When thortveitite-type Cd$_{2}$As$_{2}$O$_{7}$ is calculated with PBE, the unit cell volume (22 atoms) is 320.4 Å³.
We ran r2SCAN on Sc$_{7}$Hf$_{2}$ in P-31m and found that its cell volume V (Z = 1) is 217.6 Å³.
We ran r²SCAN+U on Li2V3O7 in P1 and found that its volume of the unit cell (Z = 1) is 123.6 Å³.
We ran PBE on Cs$_{2}$SnI$_{3}$Cl$_{3}$ in Fmm2 and found that its unit cell volume is 1530 Å³ and its number of formula units Z is 4.